r2SCAN+rVV10 run on AlInP2 (100) [zincblende (110)] deposited on Ba2ZrO4 (001) finished: work of separation = 0.81 J/m², shortest distance across = 1.73 Å, interface dipole = 2.64 eV
r2SCAN+rVV10 run on P63/mmc K3As(10-10) on P-6m2 InSe(0001) finished: work of separation = 0.31 J/m², shortest distance across = 3.24 Å
r2SCAN+rVV10 run on I4/mmm MoSi2(001) on P21/c Co2Al9(001) finished: work of separation = 3.34 J/m², shortest distance across = 2.09 Å, contact potential = 0.211 eV
r2SCAN+rVV10 run on Ti3O (0001) deposited on HfTe2 (0001) finished: work of separation = 1.74 J/m², shortest distance across = 2.66 Å, contact potential = -0.308 eV